Computed values

Crystal & Space group & Theory & Photon energy at which transitions between bands give an ε2 of 1 for the best-conducting or the mean polarisation [eV] & Energy of the lowest plasmon for the best-conducting or the mean polarisation [eV] \\
\hline
Cl2PSc2 & No. 166 & r2SCAN+rVV10, for the best-conducting or the mean polarisation & 1.68 & 1.52 \\
KBaSb2O6 & Fm-3m & r2SCAN, for the best-conducting or the mean polarisation & 3.90 & 2.03 \\
Cu3O4Sr & No. 47 & r2SCAN, for the best-conducting or the mean polarisation & 1.88 & 3.04 \\
ClF2H2Hg4 & No. 2 & r2SCAN+rVV10, for the best-conducting or the mean polarisation & 0.33 & 4.86 \\